formula, symmetry, system, method, result
A-La2O3, -, F–Si complex (FO–SiLa), PBE0, binding energy Eb for (F_{O}-Si_{La})²⁺ from F_{O}⁺ + Si_{La}⁺ (isolated defects minus complex) 0.24 eV; binding energy Eb for (F_{O}-Si_{La})⁰ from F_{O}⁺ + Si_{La}⁻ (isolated defects minus complex) 0.45 eV
hexagonal Zn4AuMn, "P6/mmm, #191", -, r2SCAN + SOC, magnetocrystalline anisotropy constant -1.86 MJ/m³; magneto-crystalline anisotropy energy E_MCA -1.0 meV per magnetic atom